Pb2Ti3O8 (C2/m), n-type carriers | r2SCAN with spin–orbit coupling | Seebeck coefficient at 300 K and a carrier concentration of 1e+18 cm⁻³ -553 uV/K | Seebeck coefficient at 300 K and a carrier concentration of 1e+19 cm⁻³ -356 uV/K | Seebeck coefficient at 300 K and a carrier concentration of 1e+20 cm⁻³ -174 uV/K | Seebeck coefficient at 300 K and a carrier concentration of 1e+21 cm⁻³ -71 uV/K
La2TiPd9 (P4/mmm) | DFT-r2SCAN | enthalpy of formation -0.74 eV/atom
Ta6NiRu5 (Immm) | DFT-r2SCAN | 5d-projected local density of states at the Fermi level per eV per tantalum atom 0.85 | 3d-projected local density of states at the Fermi level per eV per nickel atom 0.66 | 4d-projected local density of states at the Fermi level per eV per ruthenium atom 0.57
Cr2Se3 (R-3m) | r2SCAN+rVV10 | net magnetic moment μ 1.20 μB per atom